| Compound | Symmetry | Case | Functional | Remark | Transition level above valence band (+2/0) [eV] | Transition level below conduction band (+2/0) [eV] |
|---|---|---|---|---|---|---|
| MgCd3O4 | P-43m | Cd on Mg's site | DD-RSH-CAM | further charges may be stable | 0.48 | 2.29 |